Simulation summary

Calculations on B1 silver bromide with r2SCAN+D4 yield an a of 5.753 Å. When it is measured, a = 5.77 Å (sodium chloride structure, 298 K).

With DFT-HSE06, we obtain for tetragonal Pb<sub>5</sub>S<sub>2</sub>Se<sub>3</sub> (space group I4/mmm, No. 139) (+3% biaxial strain in the (001) plane) an a of 4.441 Å, a unit-cell parameter c of 30.23 Å, a mass per unit volume of 7.449 g/cm^3, a mean distance to the closest neighbouring atom of 2.990 Å, a shortest Pb–neighbor distance in the first coordination shell of 2.917 Å and a maximum first-shell bond length around lead of 3.140 Å.

Calculations on tetragonal NaLaHfO<sub>4</sub> (space group P4/nmm, No. 129) with DFT-r2SCAN yield an a of 3.900 Å, a unit-cell parameter c of 13.67 Å, a mass per unit volume of 6.459 g/cm^3 and a mean distance to the closest neighbouring atom of 2.107 Å.

Calculations on NaLiVF6 (space group P312) with DFT-r2SCAN yield an a of 5.061 Å, a unit-cell parameter c of 4.495 Å, a mass per unit volume of 3.245 g/cm^3 and a mean distance to the closest neighbouring atom of 1.919 Å.

With DFT-r2SCAN, we obtain for the Zn<sub>Al</sub> defect (next to 6 Al, 5 Pt and 2 Rh) in rhombohedral RhPt<sub>3</sub>Al<sub>4</sub> (space group R3, No. 146) (1 in 16) an a of 6.871 Å, a unit-cell parameter c of 8.412 Å, an average nearest-neighbor distance at the 13-coordinate dopant site of 2.800 Å and a relative change in mean atomic volume of 0.037 %.

Calculations on rhombohedral HfTeHI (space group R3m, No. 160) with HSE06+D3 yield an a of 3.715 Å, a unit-cell parameter c of 22.48 Å, a mass per unit volume of 8.044 g/cm^3, a mean distance to the closest neighbouring atom of 2.519 Å, a shortest Hf–neighbor distance in the first coordination shell of 2.146 Å and a maximum first-shell bond length around hafnium of 2.146 Å.

With DFT-r2SCAN, we obtain for tetragonal Pb<sub>3</sub>SnSe<sub>4</sub> (space group I4/mmm, No. 139) an a of 6.143 Å, a unit-cell parameter c of 12.28 Å, a mass per unit volume of 7.569 g/cm^3 and a mean distance to the closest neighbouring atom of 3.053 Å.

Calculations on the Sn<sub>Ti</sub> defect in Ruddlesden-Popper strontium orthotitanate (1 in 5) with DFT-r2SCAN yield an a of 3.921 Å, a unit-cell parameter c of 12.60 Å, an average nearest-neighbor distance at the 6-coordinate dopant site of 2.034 Å and a relative change in mean atomic volume of 1.776 %.